Crystal & Space group & Functional & Result \\
\hline
tetragonal LiTi2Al5 & P4/mmm, no. 123 & r2SCAN meta-GGA & ρ 3.20 g/cm3; formation energy ΔE_cp relative to the most competing phases 35 meV/atom; E_coh per atom 3.99 eV/atom; electronic density of states at the Fermi level N(E_F) 0.31 per eV per atom \\
tetragonal ThSnS4 & I4_1/a, no. 88 & r2SCAN+rVV10 & cell volume per atom 24.0 Å³ per atom \\